{"formula": "HfTiTe3", "sg": "P21/m, no. 11", "xc": "r2SCAN+rVV10", "magnetization M [Bohr magnetons per atom]": 0.00}
{"formula": "Ag2Ga2S3O", "sg": "C2", "xc": "HSE", "calculated bandgap energy [eV]": 2.02}
{"formula": "Au3NbTe4", "sg": "P-43m", "case": "Nb vacancy", "xc": "r2SCAN+rVV10 with HSE06 band edges", "remark": "further charges may be stable", "luminescence band width at room temperature for capture of an electron by the defect with charge -2 [eV]": 0.22}
{"formula": "Na7O2I3", "sg": "Cmmm, no. 65", "xc": "r2SCAN + spin-orbit coupling", "SOC-induced valence-band spin splitting [meV]": 0.00, "valence-band spin-splitting constant [eV Å]": 0.00, "conduction-electron spin splitting [meV]": 0.00, "conduction-band spin-splitting coefficient α [eV Å]": 0.00}
{"formula": "molybdenum trioxide (MoO3)", "sg": "Cmcm, no. 63", "xc": "GW (G0W0@r2SCAN)", "calculated bandgap energy [eV]": 1.03, "measured": "MoO3 (Pnma): optical gap 3.1 eV (commercial sample, approximate, optical absorption edge)"}
{"formula": "LaFe2Si", "sg": "R3m, no. 160", "xc": "PBEsol+DMFT", "largest lasting magnetic moment of any d shell in the paramagnetic regime [Bohr magnetons]": 1.334, "max. d-shell μ_inst [Bohr magnetons]": 2.154}
{"formula": "dimanganese nitride (Mn2N)", "sg": "P63/mmc, no. 194", "xc": "GGA-PBEsol", "minimum optical phonon frequency ω_min at the Γ point (imaginary modes negative) [cm-1]": 167.6}
{"formula": "Ti5B2Te", "sg": "I4/mcm, no. 140", "xc": "r²SCAN", "shear modulus [GPa]": 85.8, "elastic modulus [GPa]": 215, "Poisson's ratio (μ)": 0.25, "density [g cm⁻³]": 5.61, "bulk modulus −V(∂P/∂V) [GPa]": 145}
{"formula": "Ca2Au3Zn", "sg": "Pmm2, no. 25", "xc": "r²SCAN", "formation energy from the elements [eV atom⁻¹]": -0.71}
{"formula": "C11H23N3OS2", "sg": "P-1, no. 2", "xc": "r2SCAN+rVV10", "N 2p orbital occupancy per atom": 3.0, "barycentre of the filled part of the N 2p band referenced to the valence band edge E_v [eV]": -5.71, "S 3p orbital occupancy per atom": 4.5, "barycentre of the filled part of the S 3p band referenced to the valence band edge E_v [eV]": -1.58}
{"formula": "BaP10", "sg": "Cmc21, no. 36", "case": "Sb_{P} center (site 6 of 8), 1 of 60 replaced", "xc": "PET-OMat-S (machine-learned potential)", "substitution energy [eV]": 0.87}
{"formula": "TlReF6", "sg": "C2/m, no. 12", "xc": "r²SCAN", "average QTAIM atomic volume of Tl [Å3]": 28.5, "average QTAIM atomic volume of Re [Å3]": 10.2, "average QTAIM atomic volume of F [Å3]": 15.6}
{"formula": "SiC", "sg": "P3m1", "xc": "r²SCAN", "Fröhlich polaron constant α of conduction electrons": 0.342, "polaron binding energy for electrons [meV]": 42, "m*_pol (electron) [m₀]": 0.39, "effective LO phonon energy ħω_LO [meV]": 121}
{"formula": "SrFe2Ga9", "sg": "P6/mmm, no. 191", "xc": "r²SCAN", "resistivity × MFP, worst axis [×10⁻¹⁶ Ω m²]": 74.9}
{"formula": "K2ReOCl5", "sg": "Pnma", "case": "(011) surface, ending in KCl over Cl and O", "xc": "r2SCAN+rVV10", "outward displacement of the outermost Cl atoms relative to the slab centre [Å]": 0.05, "outward displacement of the outermost K atoms relative to the slab centre [Å]": -0.24}
{"formula": "PdNi2Ge2", "sg": "Pm, no. 6", "xc": "r²SCAN", "shortest interatomic distance [Å]": 2.351}
{"formula": "NbRu5", "sg": "Cmmm, no. 65", "case": "lattice fixed to that of NbNi5", "xc": "MACE-MPA-0 (machine-learned potential)", "minimum optical phonon frequency ω_min at the Γ point (imaginary modes negative) [cm-1]": 180.6}
{"formula": "film of WSi2(001) on ScPt(110)", "xc": "r2SCAN+rVV10", "work of separation [J m-2]": 3.52, "d_min (film–substrate) [Å]": 2.39, "contact potential [eV]": 0.97}
{"formula": "La2AuIn", "sg": "Fm-3m, no. 225", "xc": "r²SCAN", "mean atomic volume [Å3/atom]": 29.3}
{"formula": "Ti2CuAg", "sg": "P4mm, no. 99", "xc": "r²SCAN", "shear modulus [GPa]": 59.6, "elastic modulus [GPa]": 156, "Poisson's ratio (μ)": 0.31, "density [g cm⁻³]": 7.17, "bulk modulus −V(∂P/∂V) [GPa]": 135, "Ranganathan–Ostoja-Starzewski anisotropy index": 1.1}
{"formula": "strontium germanate (SrGeO3)", "sg": "P21/c, no. 14", "case": "(100) face, O termination above Sr, from the bulk band edges", "xc": "HSE", "valence band maximum below the vacuum level [eV]": 6.04}
{"formula": "GaBAs2", "sg": "P3m1", "case": "neutral B-on-As antisite (site 2 of 6), 48-atom cell, from the pure elements", "xc": "SCAN", "remark": "doubtful: it includes the strain energy of another functional's geometry", "formation energy [eV]": 2.87}
{"formula": "cubic yttrium oxide", "case": "N_{O}-F_{O} complex", "xc": "r²SCAN", "binding energy E_b (positive means attraction) for (F_{O}-N_{O})^+3 formed from F_{O}^+1 + N_{O}^+2 [eV]": -0.48, "binding energy E_b (positive means attraction) for (F_{O}-N_{O})^+1 formed from F_{O}^+1 + N_{O}^0 [eV]": 0.08, "binding energy E_b (positive means attraction) for (F_{O}-N_{O})^0 formed from F_{O}^+1 + N_{O}^-1 [eV]": 0.39, "binding energy E_b (positive means attraction) for (F_{O}-N_{O})^-2 formed from F_{O}^-1 + N_{O}^-1 [eV]": -0.14}
{"formula": "Ba2LaF7", "sg": "Cm, no. 8", "xc": "r²SCAN", "formation energy relative to the convex hull [meV atom⁻¹]": 58, "atomisation energy per atom [eV atom⁻¹]": 5.68, "density [g cm⁻³]": 5.44}